Cu2O4Zn (#88) / DFT (r2SCAN) / CBM effective mass 2.50 m_e
Ca2MnO5Zn (#36) / r2SCAN+U / CBM effective mass 1.20 m_e
Rb3UPu2S6 (C2/m) / r2SCAN+rVV10 / CBM effective mass 6.50 m_e
BaSr2In3Sn3H3 (R3) / DFT (r2SCAN) / CBM effective mass 0.26 m_e
Ga2Se2Te (#109) / hybrid DFT (HSE06) (remark: doubtful) / CBM effective mass 0.39 m_e
F6Li2V (#136) / r2SCAN+U / CBM effective mass 19.00 m_e
FeNaS3Ti (#11) / DFT (r2SCAN) / CBM effective mass 1.20 m_e
Y2Ag3ScS6 (C2/m) / DFT (r2SCAN) / CBM effective mass 1.00 m_e
Cl7InSn3 (#12) / r2SCAN+rVV10 / CBM effective mass 0.96 m_e
C14H10N4S2 (#14) / r2SCAN+rVV10 / CBM effective mass 5.90 m_e
Cs4CuKO2Se (#123) / SCAN+rVV10 / CBM effective mass 0.52 m_e
Sb2Sn2Te5 (#164) / r2SCAN+rVV10 / CBM effective mass 0.09 m_e
AlBi2K3 (#72) / r2SCAN+rVV10 / CBM effective mass 0.12 m_e
Al6GaInN8 (#156) / WC / CBM effective mass 0.37 m_e
Ni2TiO4 (Fd-3m) / r2SCAN+U / CBM effective mass 2.50 m_e
AlMg30O32V (#123) / r2SCAN+U / CBM effective mass 0.83 m_e
CaSe6Sn4Sr (#12) / DFT (PBEsol) (remark: doubtful) / CBM effective mass 0.15 m_e
silver(I) hexafluoroantimonate (AgSbF6) (#206) / DFT (r2SCAN) / CBM effective mass 0.56 m_e
Cl16Ga4Hg11P4 (#12) / r2SCAN+rVV10 / CBM effective mass 0.59 m_e
AgBa2LiO4 (#123) / DFT (r2SCAN) / CBM effective mass 1.10 m_e
Cl6RbSrU (#163) / r2SCAN+U / CBM effective mass 23.00 m_e
CuAlF5 (Immm) / DFT (r2SCAN) / CBM effective mass 14.00 m_e
CsMgSmTe3 (#63) / r2SCAN+rVV10 / CBM effective mass 0.55 m_e
AcHNaSb (#187) / DFT (PBEsol) / CBM effective mass 0.25 m_e
FrO2Sc (#194) / DFT (r2SCAN) / CBM effective mass 0.40 m_e
β-NOTa, at 15 GPa / hybrid DFT (HSE06) / CBM effective mass 0.74 m_e
Au2CdSiTe4 (I-42m) / hybrid DFT (HSE06) / CBM effective mass 0.04 m_e